## La3Ge6N11 (P4bm)
derived from first-order quasi-harmonic phonons in HSE06 (with r²SCAN's k-mesh correction) results
thermoelastic relaxation strength ΔTE (HSE06, T = 300 K): 2.86 parts per thousand